First-principles data

At the PET-MAD-S 1.6 (machine-learned potential) level, CsSn<sub>4</sub>Bi<sub>3</sub> (P4/mmm) (remark: doubtful: it relaxed to a cell whose proportions differ from the given one's by over 8%) shows a volume of the unit cell of 309.7 Å³, a number of formula units Z of 1 and a volume per atom of 38.71 Å³.
According to r2SCANh, NiIn<sub>2</sub>O<sub>4</sub> (P4<sub>1</sub>22) has a volume of the unit cell of 344.1 Å³ and a number of atoms in the cell of 28.
According to PBEsol, NiCu<sub>2</sub>Al (P4/mmm) has a volume of the unit cell of 46.17 Å³ and a number of formula units Z of 1.
According to r²SCAN, Mg<sub>2</sub>SbAs<sub>3</sub> (Cmc2<sub>1</sub>) has a volume of the unit cell of 662.0 Å³ and a number of atoms in the cell of 24.
According to PBEsol, Sn<sub>8</sub>C<sub>4</sub>AsPSe<sub>2</sub> (Imm2) has a volume of the unit cell (Z = 2) of 581.1 Å³.
At the r²SCAN level, LaAsS (Pnma) shows a volume of the unit cell (Z = 4) of 288.2 Å³.
At the PBEsol level, BeCd<sub>3</sub>Te<sub>4</sub> (Cm) shows a volume of the unit cell of 491.8 Å³, a number of formula units Z of 2 and a volume per atom of 30.74 Å³.
According to r2SCAN+rVV10, ZrSnO<sub>4</sub> (P2/c) has a volume of the unit cell of 145.3 Å³, a number of atoms in the cell of 12 and a volume per atom of 12.11 Å³.
According to HSE06, Ti<sub>3</sub>Si<sub>5</sub>Ge (C2) has a volume of the unit cell of 255.0 Å³ and a number of formula units Z of 2.
According to HSE06, NaLiSn2Br6 (R3) has a volume of the unit cell (hexagonal axes) of 999.5 Å³, a number of formula units Z of 3 and a volume per atom of 33.32 Å³.
At the r2SCAN+rVV10 level, NaLiMg<sub>4</sub>Al<sub>10</sub>Te<sub>20</sub> (I-4) shows a volume of the unit cell of 2321 Å³, a number of atoms in the cell of 72 and a volume per atom of 32.23 Å³.
According to PBE, GaAs has a volume of the unit cell of 189.9 Å³ and a number of atoms in the cell of 8.